Computed values

Q: What does r2SCAN+rVV10 give for LaBeSiSb (space group P4/nmm)?
A: The cell volume (8 atoms) is 174.6 Å³.